| Formula | Space group | Theory | Result |
|---|---|---|---|
| Hf$_{19}$C$_{12}$Te$_{5}$ | P-62m, No. 189 | r2SCAN | density 12.13 g/cm³; energy above competing phases 70 meV/atom; cohesive energy 7.13 eV/atom; states at Fermi level 0.20 per eV per atom |
| orthorhombic ordered Ba₀.₅Ca₀.₅SnO₃ | Pmn2₁ | r2SCAN | distance to the next valence band 0.00 eV |